Calculated properties

At the r²SCAN+rVV10 shifted to the HSE06 gap level, C26H34N4O10 (space group P-1, no. 2) shows a refractive index for 589 nm light polarised at an angle of 16° to the a-axis of 1.63, a 589 nm refractive index for polarization 30° off the c-axis of 1.78 and a RI at 589 nm (vibration direction 21° from b) of 2.00. In the lab, Al2O3 (corundum, R-3c) shows a refractive index of 1.77 (single crystal, at 589 nm, in the basal plane, synthetic). At the r²SCAN shifted to the HSE06 gap level, Al2O3 (space group P2_1/c, no. 14) shows a n_b(589 nm) of 1.69, a refractive index for 589 nm light polarised at an angle of 50° to the a-axis of 1.69 and a 589 nm refractive index for polarization 34° off the c-axis of 1.70.